1. GaTl3O4Cl4 in Fmm2, #42: HSE06+D3(BJ) harmonic average of the effective mass of holes over crystal directions 1.746 mₑ, G_VRH 19.92 GPa, modulus of elasticity (Hill average) 50.56 GPa, highest phonon frequency at q = 0 for the cell used in the calculation 659.0 1/cm, mixing energy relative to TlOCl and GaOCl in the Pmmn structure 21.72 meV/atom, isotropic Poisson ratio (VRH) 0.269
2. Al2Ga3AsNP3 in C222_1, #20: DFT (r2SCAN) ΔHf -0.6 eV/atom
3. CaZn(CO3)2 in R-3, O vacancy: DD-RSH-CAM trap level Et − Ev (-2/-1) 8.22 eV, trap depth Ec − Et (-2/-1) 0.75 eV
4. V2PuPbO8 in C2/m, #12: DFT (r2SCAN) effective mass of holes at 2° to the ab-plane normal 1.6 mₑ, mh at 2° to [100] 11 mₑ, effective mass of holes in the b direction 35 mₑ
5. Ni4LaAs3 in P4/mmm, #123: DFT (r2SCAN) density of states at the Fermi level 0.77 per eV per atom
6. Tb2Cu2In in P4/mbm: DFT (r2SCAN) 5d orbital population per Tb atom (occupied states) 2.3, terbium 5d band centre (filled states only, Fermi level at zero) -2.14 eV, 3d orbital population per Cu atom (occupied states) 9.7, copper 3d band centre (filled states only, Fermi level at zero) -3.38 eV, 5s orbital population per In atom (occupied states) 1.2, indium 5s band centre (filled states only, Fermi level at zero) -5.74 eV
7. C15H8Br2N2 in P-1: r2SCAN+rVV10 mh at 9° to [100] 3.0 mₑ, effective mass of holes at 13° to the ab-plane normal 7.7 mₑ
8. ZnNiPtTi in I-4m2, #119, uniaxially strained by -2.25% along [100], zero transverse strain: hybrid DFT (HSE06) calculated electronic band gap 0.0 eV
9. PtCo2PdNi4 in Pmmm, -0.5% uniaxial strain along [100]: PET-OMat-S (machine-learned potential) mean atomic volume 12 A^3/atom
10. Ga2Pt8Fe in C2/m, #12: DFT (r2SCAN) bandgap calculated with spin–orbit coupling (SOC) 0.00 eV
11. MnBaF6 in R-3m, #166: DFT-PBEsol (remark: doubtful) harmonic average of the effective mass of holes over crystal directions 5.472 mₑ
12. tungstenite (WS2) in P6_3/mmc, #194, point defect F(i), at the defect's most favorable μ limit: r2SCAN+rVV10 with HSE06 band edges formation energy at the VBM for charge state +1 2.68 eV, formation energy at the VBM for charge state 0 2.54 eV, formation energy at the VBM for charge state -1 2.63 eV